Computed values

Crystal & Symmetry & System & Functional & Result & observed \\
\hline
defect chalcopyrite manganese selenogallate & - & (102) surface & r2SCAN+rVV10 & surface energy γ 0.67 J/m2 & - \\
FrMgPO4·6H2O & #216 & - & DFT-r2SCAN & average electron effective mass 0.48 m0 & - \\
Zr3Cu4Ga4 & #71 & - & DFT-r2SCAN & lightness (L*) 77; CIELAB a* -3; CIELAB yellow-blue coordinate b* 6; C* (CIELAB color) 7 & - \\
Nb3SiC3 & P63/mmc & - & DFT-PBEsol & net spin moment 0.00 Bohr magnetons per atom & - \\
Ca2NCl & P63/mmc & (11-20) surface, 9.0 Å film & DFT-PBEsol & surface energy γ 1.00 J/m2 & - \\
tetragonal Mo5Si3 & I4/mcm & at 4 GPa & DFT-r2SCAN & volumetric change -1.503 % & - \\
Sr2Ti4O9F2 & #12 & - & DFT-r2SCAN & ratio of bulk to shear moduli (K/G) 2.15; longitudinal sound velocity 7.00 km/s; transverse wave speed c_T 3.75 km/s; average elastic wave velocity v_m 4.18 km/s; Debye characteristic temperature 540 K; minimum phonon thermal conductivity 1.5 W/(m K) & - \\
NiGe3P4 & #121 & at 600 K & DFT-r2SCAN & lattice thermal conductivity κ_L in the a direction 24 W/(m K); phonon thermal conductivity along b 24 W/(m K); c-axis lattice thermal conductivity 21 W/(m K) & - \\
Dy5Ni2Sb & #140 & - & DFT-r2SCAN & Sb 5p orbital occupancy per atom 3.8; E_F-referenced center of mass of the occupied Sb 5p partial DOS -3.17 eV & - \\
In4Sn3O12 & P1 & In on Sn's site, site 1a at 0.26 0.08 0.54 & DFT-HSE06 & charge-state transition level (+1/-1) referenced to the VBM 0.82 eV; charge-state transition level (+1/-1) under the CBM 1.92 eV & - \\
In3Se4 & #166 & at 3 GPa & DFT (LDA) & calculated electronic band gap 0.00 eV & In3Se4 (phase not stated): optical gap = 0.55 eV (approximate, self-doped n-type) \\
GaGe3Sb & #74 & - & r2SCAN+rVV10 & density ρ 5.42 g/cm3; signed distance to the hull of all other phases (positive above) 89 meV/atom; cohesive energy 3.60 eV atom⁻¹; total density of states (TDOS) at E_F 0.07 per eV per atom & - \\